Formula; Space group; System; Method; Remark; Result
AgMg2InTe4; I-42m; tin dopant on an indium site, in the growth that favours it most; r²SCAN+rVV10 with HSE06 band edges; -; "defect formation energy at the valence band maximum (q = +1) -0.36 eV; defect formation energy at the valence band maximum (q = 0) 0.83 eV; defect formation energy at the valence band maximum (q = -1) 2.49 eV"
IrSiTe; P21/c; -; HSE06 + SOC; -; "electrical conductivity per relaxation time σ/τ of the undoped material in its most conductive direction at 900 K 0.0026 ×10¹⁸ per Ω m s; σ2/τ (undoped, 900 K) 0.0015 ×10¹⁸ per Ω m s; undoped conductivity-to-relaxation-time ratio in the third most conductive principal direction at 900 K 0.0012 ×10¹⁸ per Ω m s"
Ho2In; P63/mmc; -; r²SCAN; -; "shear modulus μ 31.3 GPa; Young modulus 79.8 GPa; Poisson ratio 0.28; mass density 8.98 g/cm³; bulk modulus of elasticity 59.2 GPa; universal elastic anisotropy index 0.61"
Cs2Cu2HfSe4; C222; -; r²SCAN+rVV10; -; "principal EFG component Vzz at the Cs site -5.48 ×10²¹ V/m²; EFG asymmetry (Cs) 0.03; unsigned quadrupole coupling constant (QCC) of Cs 0.455 MHz; highest-frequency Cs NQR line 0.097 MHz; principal EFG component Vzz at the Hf site 9.33 ×10²¹ V/m²; EFG asymmetry (Hf) 0.05"
CuAu-ordered GaAlN2; -; nitrogen on the aluminum site, in the growth that favours it most; r²SCAN with HSE06 band edges; -; energy of defect formation with the Fermi level at the gap centre 9.12 eV
Sc4Pt2AuZn; R-3m; -; r²SCAN; metallic, and in good metals electrons carry most of the heat; "bulk/shear modulus ratio 2.97; longitudinal sound velocity vL 4.31 km s⁻¹; sound velocity vT (shear mode) 2.08 km s⁻¹; average elastic wave velocity vm 2.34 km s⁻¹; TD 264 K; minimum lattice thermal conductivity 0.68 W/(m·K)"
La3Ni7Au2; R-3m; -; r²SCAN; -; total DOS at the Fermi energy calculated with SOC 0.61 per eV per atom
RhIr; C2/m; 193Ir Mössbauer spectrum; r²SCAN; -; iridium isomer shift referenced to metallic iridium 0.47 mm/s
Mg14NbZn; Amm2; -; r²SCAN; -; "mean Bader basin volume V_Bader of Mg 15.7 Å3; mean Bader basin volume V_Bader of Nb 68.9 Å3; mean Bader basin volume V_Bader of Zn 33.9 Å3"
Rb3InP2; P-1; -; r²SCAN+rVV10; -; "shortest In–P bond length 2.41 Å; shortest Rb–P bond length 3.23 Å; nearest-neighbour spacing d(Rb–Rb) 3.32 Å"
Na2CdRhF8; Cmmm; -; r²SCAN; -; "principal EFG component Vzz at the Rh site -21.4 ×10²¹ V/m²; EFG asymmetry (Rh) 0.18"
Cr3Zn3O8; R-3m; spins parallel; r²SCAN; -; maximum local spin moment 2.252 μ_B